Sc2GeSe4 (C2/m, monoclinic) by DFT (LDA) -> volume of the conventional unit cell (14 atoms) 321.6 Å³